Task: estimate the r²SCAN result for Cu2Ba3H8 [R-3m, No. 166].
Answer: total magnetic moment 0.00 μB per formula unit